{"formula": "Na2PdCl6 (sodium hexachloropalladate(IV))", "sg": "#148", "case": "two-dimensional (2D) nanosheet, 4 layers", "xc": "DFT (PBEsol)", "surface electron affinity χ [eV]": 5.98}
{"formula": "I6O18Rb2Ti", "sg": "#148", "case": "at 600 K", "xc": "DFT (r2SCAN)", "cutoff frequency for 50% of the phonon heat transport [cm^-1]": 35, "cutoff frequency for 90% of the phonon heat transport [cm^-1]": 295}
{"formula": "Al3Ni3ScZr2", "sg": "#38", "xc": "DFT (r2SCAN)", "V_zz(Sc) [×10²¹ V/m²]": 1.20, "asymmetry parameter of the electric field gradient at Sc": 0.75, "absolute value of eQV_zz/h at the scandium nucleus [MHz]": 6.40, "highest Sc NQR frequency [MHz]": 1.29, "V_zz(Zr) [×10²¹ V/m²]": 3.57, "asymmetry parameter of the electric field gradient at Zr": 0.53}
{"formula": "Na2O4ScY", "sg": "#10", "xc": "hybrid DFT (HSE06)", "calculated minimum vertical gap between the valence and conduction bands [eV]": 5.87, "calculated E_g (with SOC) [eV]": 5.81}
{"formula": "B2Li2Se5", "sg": "#15", "xc": "r2SCAN + spin-orbit coupling", "relaxation-time-normalized electrical conductivity of the undoped crystal at 900 K [×10¹⁸ per Ω m s]": 3.5e-05}
{"formula": "C16H19N2Sb", "sg": "#2", "xc": "r2SCAN+rVV10", "electron effective mass along [010] [m₀]": 2.5, "effective electron mass at 9° to the ab-plane normal [m₀]": 40}
{"formula": "K2NaTlP2", "sg": "Ibam", "xc": "r2SCAN+rVV10", "electron DOS effective mass [m₀]": 1.1, "effective density of states in the conduction band at 300 K [cm⁻³]": 3.1e+19, "spacing of the two lowest CBs [eV]": 0.13, "effective mass of a hole (m*_h) [m₀]": 1.1, "valence-band density-of-states effective mass [m₀]": 2.2, "effective density of states in the valence band at 300 K [cm⁻³]": 8.1e+19}
{"formula": "Au2CaSiTe4", "sg": "#23", "xc": "r2SCAN+rVV10", "atomic volume [Å^3/atom]": 30.6}
{"formula": "TiB", "sg": "Pnma", "xc": "DFT (r2SCAN)", "vibrational contribution to the free energy at 50 K [meV/atom]": 80, "vibrational contribution to the free energy at 100 K [meV/atom]": 79, "vibrational contribution to the free energy at 200 K [meV/atom]": 75, "vibrational contribution to the free energy at 298 K [meV/atom]": 64, "vibrational contribution to the free energy at 600 K [meV/atom]": -2, "vibrational contribution to the free energy at 1000 K [meV/atom]": -143}
{"formula": "I4O12Pu", "sg": "#86", "xc": "r2SCAN+rVV10", "mean atoms-in-molecules (AIM) charge on Pu [e]": 2.63, "mean atoms-in-molecules (AIM) charge on I [e]": 2.71, "mean atoms-in-molecules (AIM) charge on O [e]": -1.12}
{"formula": "FeO7SbY2", "sg": "#74", "xc": "r2SCAN+U", "remark": "without LO-TO splitting", "highest-frequency Γ mode without LO–TO splitting [cm^-1]": 788}
{"formula": "C10H6Cl6N2Zn", "sg": "#117", "xc": "r2SCAN+rVV10", "E_hull [meV/atom]": 228, "crystal binding energy relative to isolated atoms [eV atom⁻¹]": 4.65, "volumetric mass density [g/cm^3]": 2.14}
{"formula": "O8SiTi3", "sg": "#6", "case": "neutral O vacancy (site 4 of 8), 24-atom cell, from the pure elements", "xc": "MACE-MPA-0+D3(BJ) (machine-learned potential)", "E_f [eV]": 3.78}
{"formula": "SrRh4Sn2", "sg": "P42/mnm", "xc": "DFT (r2SCAN)", "V_zz(Sr) [×10²¹ V/m²]": -2.65, "asymmetry parameter of the electric field gradient at Sr": 0.37, "absolute value of eQV_zz/h at the strontium nucleus [MHz]": 19.5, "highest Sr NQR frequency [MHz]": 3.22, "V_zz(Rh) [×10²¹ V/m²]": -2.55, "asymmetry parameter of the electric field gradient at Rh": 0.47}
{"formula": "Be2SeS", "sg": "I-42d", "case": "Se vacancy, in the growth that favours it most", "xc": "r2SCAN with HSE06 band edges", "remark": "further charges may be stable", "midgap formation energy [eV]": 2.80}
{"formula": "Ca3Be2(HPO4)2(PO4)2·4H2O", "sg": "#14", "xc": "DFT (r2SCAN)", "E_hull [meV/atom]": 0.0, "crystal binding energy relative to isolated atoms [eV atom⁻¹]": 4.98, "volumetric mass density [g/cm^3]": 2.56, "measured": "density = 2.53 g/cm³ (fransoletite, X-ray cell)"}
{"formula": "Ba2LaS3", "sg": "#164", "xc": "MS-B86bl", "density of states N(E) averaged over approximately E_F ± 0.2 eV [states/eV per atom]": 0.336}
{"formula": "AgGaMgTe3", "sg": "#122", "xc": "DFT (r2SCAN)", "volumetric mass density [g/cm^3]": 5.11, "formation energy with respect to competing phases [meV/atom]": 15, "crystal binding energy relative to isolated atoms [eV atom⁻¹]": 2.94}
{"formula": "LuSSi", "sg": "#129", "xc": "DFT (r2SCAN)", "unit-cell edge length a [Å]": 3.616, "c-axis lattice parameter [Å]": 8.664, "volumetric mass density [g/cm^3]": 6.891, "average nearest-neighbor distance ⟨d_NN⟩ [Å]": 2.634, "mean bond length at the Si site for 4-fold coordination [Å]": 2.557}
{"formula": "C12H16Cu2N8", "sg": "Fdd2", "xc": "r2SCAN+rVV10", "effective electron mass in the a direction [m₀]": 4.0, "conduction-band effective mass along c [m₀]": 7.0, "electron effective mass along [010] [m₀]": 36}
{"formula": "amorphous Hf49Ti29Al22 oxide", "xc": "r2SCAN+rVV10", "remark": "a learned potential made the glass", "electronic dielectric constant": 4.41, "ε_static": 20.5}
{"formula": "Tl2GeO3", "sg": "P-1", "case": "(100) surface", "xc": "DFT (r2SCAN)", "surface ionisation energy [eV]": 5.19}
{"formula": "rocksalt calcium selenide", "sg": "#225", "case": "Ca-site Mg, in the growth that favours it most", "xc": "r2SCAN+rVV10 with HSE06 band edges", "formation energy in the 0 charge state with the Fermi level at the valence band maximum [eV]": 0.27}
{"formula": "CaS8Si2Y2", "sg": "#9", "case": "at 300 K", "xc": "DFT (r2SCAN)", "frequency below which phonons contribute 50% of κ_L in 100 nm grains [cm^-1]": 42, "frequency below which phonons contribute 90% of κ_L in 100 nm grains [cm^-1]": 149}
{"formula": "PtTiZr", "sg": "#38", "xc": "DFT (r2SCAN)", "Zr 4d partial density of states at the Fermi level per eV per Zr atom": 1.15, "Ti 3d partial density of states at the Fermi level per eV per Ti atom": 0.95, "Pt 5d partial density of states at the Fermi level per eV per Pt atom": 0.27}
{"formula": "KAgF4", "sg": "I4/mcm", "case": "(100) surface, ending in 2 F over KAg, from the bulk band edges", "xc": "hybrid DFT (HSE06)", "surface electron affinity χ [eV]": 5.91}
{"formula": "O12S3V", "sg": "#2", "xc": "r2SCAN+rVV10", "bulk modulus [GPa]": 22}
{"formula": "Ag3Ni2O4", "sg": "#194", "xc": "DFT (r2SCAN)", "bare plasma frequency ω_pl [eV]": 2.95, "root-mean-square Fermi velocity [×10⁵ m/s]": 2.96, "product of electrical resistivity ρ and carrier mean free path λ [×10⁻¹⁶ Ω m²]": 21.0, "minimum plasma frequency [eV]": 1.09, "largest principal plasma frequency [eV]": 3.53, "ρ_0λ along the best axis [×10⁻¹⁶ Ω m²]": 15.0}
{"formula": "BaP4Pd8", "sg": "#87", "xc": "DFT (r2SCAN)", "minimum palladium–phosphorus bond distance d_min [Å]": 2.26, "minimum barium–phosphorus bond distance d_min [Å]": 3.56}
{"formula": "Ag5BiSe4", "sg": "#71", "xc": "r2SCAN + spin-orbit coupling", "remark": "The undoped crystal's own electrons and holes change the coefficient by 10 μV/K or more up to 10¹⁹ per cm³ at 300 K, up to 10²⁰ at 600 K and up to 10²⁰ at 900 K, and the second set's often at heavier doping and lower temperature too. Those values, of which some even have their sign reversed, hang on the gap, and on giving electrons and holes the same relaxation time. r2SCAN usually makes a gap too narrow. HSE06 gives these bands a gap of 0.43 eV", "intrinsic carrier concentration n_i at T = 300 K [cm⁻³]": 6e+18, "intrinsic carrier concentration n_i at T = 600 K [cm⁻³]": 3.3e+19, "intrinsic carrier concentration n_i at T = 900 K [cm⁻³]": 8.2e+19}
{"formula": "C4H20MnN4Te2", "sg": "#15", "xc": "r2SCAN+rVV10", "electron DOS effective mass [m₀]": 6.8, "effective density of states in the conduction band at 300 K [cm⁻³]": 4.5e+20, "spacing of the two lowest conduction bands in the spin channel of the CBM [eV]": 0.00, "effective mass of a hole (m*_h) [m₀]": 6.1, "valence-band density-of-states effective mass [m₀]": 4.9, "effective density of states in the valence band at 300 K [cm⁻³]": 2.7e+20}
{"formula": "AlFeSe4Sr", "sg": "#125", "xc": "hybrid DFT (HSE06)", "largest on-site spin moment [μ_B]": 3.880}